First-principles data

manganese aluminum germanide [I4mm, tetragonal] / BEEF-vdW / unit cell volume: 78.93 Å³ / number of atoms in the cell: 6
CaTlGa [P6_3mc, hexagonal] / DFT-PBE / unit cell volume (6 atoms): 153.7 Å³
RbSn [C2/c, monoclinic] / DFT-r2SCAN / unit cell volume: 1413 Å³ / number of formula units Z: 16 / volume per atom: 44.16 Å³
BaMoS4 [I41/a] / DFT-PBEsol / unit cell volume: 655.5 Å³ / number of atoms in the cell: 24
Hf2NiPd3Al2 [P3m1, trigonal] / DFT-r2SCAN / unit cell volume: 129.6 Å³ / number of atoms in the cell: 8 / volume per atom: 16.20 Å³
NiMn [P-6m2, hexagonal] / SevenNet-l3i5 (machine-learned potential) / unit cell volume: 21.67 Å³ / number of atoms in the cell: 2 / volume per atom: 10.83 Å³
CuNb [Pm-3m, cubic] / DFT (LDA) / unit cell volume (2 atoms): 28.61 Å³
Cu2Al3 [R-3m] / MACE-MPA-0 (machine-learned potential) / unit cell volume (hexagonal axes): 214.1 Å³ / number of formula units Z: 3
Cd2SeTe [Amm2, orthorhombic] / rSCAN / unit cell volume: 221.5 Å³ / number of atoms in the cell: 8 / volume per atom: 27.69 Å³
Na2Cu2SnS4 [C2/m] / DFT-r2SCAN / unit cell volume (Z = 2): 346.5 Å³ / volume per atom: 19.25 Å³
UReB3 [P63/mmc] / DFT-PBEsol / unit cell volume (10 atoms): 111.2 Å³
Pb2BiTaO6 [Amm2, orthorhombic] / r2SCAN+rVV10 / unit cell volume: 327.9 Å³ / number of formula units Z: 2 / volume per atom: 16.39 Å³